Task: estimate the r²SCAN+U result for monoclinic MnSbO4 (space group Cm).
Answer: charge-current spin polarization Pj 100 %

Task: estimate the r²SCAN+U result for monoclinic Rb5Ce2Br12 (space group C2/m).
Answer: charge-current spin polarization Pj 100 %

Task: estimate the r²SCAN result for Rb3LaF7 (space group Cm).
Answer: charge-current spin polarization Pj -100 %

Q: What does r²SCAN+rVV10 give for monoclinic Ce4C2IBr4 (space group C2/m)?
A: The charge-current spin polarization Pj is 32 %.

Q: What does r²SCAN give for tetragonal K4Ag3F10 (space group I4/mmm)?
A: The charge-current spin polarization Pj is -16 %.

Task: estimate the r²SCAN result for LaSe2F (space group Imma).
Answer: charge-current spin polarization Pj 0.0 %